First-principles data

[r²SCAN, against HSE06's band edges] Pb8Zr5Ti3O24 (lead zirconium titanium oxide) [Pm], indium-for-zirconium substitution: peak emission energy Eem of the defect = 2.51 eV, defect capture barrier Eb (classical) = 1.80 eV